Cs3LaU2Se9 (P-3m1) by r2SCAN+rVV10 → energy above hull 84 meV/atom, cohesive energy 4.33 eV/atom, density 5.67 g/cm³, formation energy with spin-orbit coupling -1.497 eV/atom
Na2EuMgSb2 (Pmc21) by r2SCAN+rVV10 → energy above hull 0.0 meV/atom, cohesive energy 2.85 eV/atom, density 4.54 g/cm³, formation energy with spin-orbit coupling -0.835 eV/atom
Sr2AlVO6 (Fm-3m) by r2SCAN → energy above hull 78 meV/atom, cohesive energy 6.01 eV/atom, density 5.30 g/cm³
thallium(III) arsenate (Cmcm) by r2SCAN → energy above hull 0.0 meV/atom, cohesive energy 3.84 eV/atom, density 6.74 g/cm³, formation energy with spin-orbit coupling -1.102 eV/atom
KCe2InBr8 (P2/m) by r2SCAN+U → energy above hull 64 meV/atom, density 3.73 g/cm³
C4H6HgN8S2 (P21/c) by r2SCAN+rVV10 → energy above hull 309 meV/atom, cohesive energy 4.18 eV/atom, density 2.95 g/cm³, formation energy with spin-orbit coupling 0.116 eV/atom
C12H18N4NiO3 (P-1) by r2SCAN+rVV10 → energy above hull 150 meV/atom, cohesive energy 4.66 eV/atom, density 1.78 g/cm³
magnesium aluminate (R3m) by r2SCAN → energy above hull 31 meV/atom, cohesive energy 6.12 eV/atom, density 3.59 g/cm³ [expt.: MgAl2O4 (Fd-3m): cohesive energy 6.101 eV per atom; MgAl2O4 (spinel, Fd-3m): density 3.55 g/cm³ (specific gravity of mineral)]